According to r²SCAN, Ni3Ag6Sn2Bi in P3m1, trigonal has a volume of the unit cell (12 atoms) of 211.0 Å³. At the GGA-PBE level, potassium tetrafluoromanganate(II) in I4/mmm, tetragonal shows a volume of the unit cell of 238.7 Å³ and a number of atoms in the cell of 14. At the SOGGA level, Ta3MoGe2C2 in P3m1 shows a volume of the unit cell (8 atoms) of 108.9 Å³. According to r²SCAN, LaCoGa2 in Cmcm has a volume of the unit cell of 313.0 Å³ and a number of formula units Z of 4. At the HSE level, Sr3Ga3Ge2TaO14 in P321, trigonal shows a volume of the unit cell (Z = 1) of 314.1 Å³. At the r²SCAN level, Ti11Ir4Zn9 in Cmmm, orthorhombic shows a volume of the unit cell (Z = 2) of 749.3 Å³. According to GGA-PBEsol, Ga3AlSbPAs2 in Pm, monoclinic has a volume of the unit cell (8 atoms) of 187.3 Å³. At the r²SCAN level, potassium hexafluorotantalate in R-3, rhombohedral shows a volume of the unit cell (hexagonal axes) of 361.0 Å³ and a number of formula units Z of 3. According to r²SCAN, RbLiCdO2 in P3m1, trigonal has a volume of the unit cell (Z = 1) of 77.53 Å³. At the r²SCAN+U level, Ba3NiSn2O9 in P-3m1, trigonal shows a volume of the unit cell (Z = 1) of 202.7 Å³ and a volume per atom of 13.51 Å³. According to r²SCAN, Zr5NbSi4 in P4/m, tetragonal has a volume of the unit cell (Z = 1) of 182.3 Å³. At the CHGNet 0.3.0 (machine-learned potential) level, Pb4Se3S in Pm-3m, cubic shows a volume of the unit cell of 234.5 Å³, a number of atoms in the cell of 8 and a volume per atom of 29.31 Å³. According to GGA-PBEsol, Au2O3F in R-3m, rhombohedral has a volume of the unit cell (hexagonal axes, Z = 6) of 568.2 Å³. According to GGA-PBEsol, GeSn2SiO8 in P2/m, monoclinic has a volume of the unit cell (12 atoms) of 124.2 Å³. According to DFT-LDA, Cd2SiTe4 in I-42m, tetragonal has a volume of the unit cell of 444.4 Å³ and a number of formula units Z of 2. According to r²SCAN, Y3Fe2Co6Ni in R-3m has a volume of the unit cell (hexagonal axes) of 534.6 Å³ and a number of atoms in the cell of 36. At the r²SCAN+U level, YMoO3 in Pnma, orthorhombic shows a volume of the unit cell of 247.4 Å³, a number of atoms in the cell of 20 and a volume per atom of 12.37 Å³. At the r²SCAN+U level, La5NiFe4O15 in C2/m, monoclinic shows a volume of the unit cell of 1202 Å³ and a number of formula units Z of 4. According to r²SCAN, Ti5Pd3 in P4/mmm, tetragonal has a volume of the unit cell (Z = 1) of 126.7 Å³. According to HSE12s, Ti2WB2 in P4/mbm, tetragonal has a volume of the unit cell of 113.5 Å³ and a number of formula units Z of 2. According to r²SCAN, LaPt3P in I4mm has a volume of the unit cell (10 atoms) of 183.2 Å³. At the DFT-LDA level, NaCl-type silver chloride shows a volume of the unit cell (Z = 4) of 153.5 Å³ and a volume per atom of 19.19 Å³. According to r²SCAN+rVV10, RhAu3Sb2 in Pm, monoclinic has a volume of the unit cell (Z = 12) of 1428 Å³. At the r²SCAN level, LaTaAs2 in R-3m shows a volume of the unit cell (hexagonal axes) of 270.2 Å³, a number of atoms in the cell of 12 and a volume per atom of 22.52 Å³.